InS (R-3m, rhombohedral) was studied in r2SCAN with spin–orbit coupling, where its undoped electrical conductivity over relaxation time at 600 K equals 3.7e-05 ×10¹⁸ per Ω m s and its undoped electrical conductivity over relaxation time at 900 K equals 0.0031 ×10¹⁸ per Ω m s.
ScPtP (Pnma) was studied in HSE06 with spin–orbit coupling, where its undoped electrical conductivity over relaxation time at 300 K equals 25 ×10¹⁸ per Ω m s, its undoped electrical conductivity over relaxation time at 600 K equals 27 ×10¹⁸ per Ω m s and its undoped electrical conductivity over relaxation time at 900 K equals 31 ×10¹⁸ per Ω m s.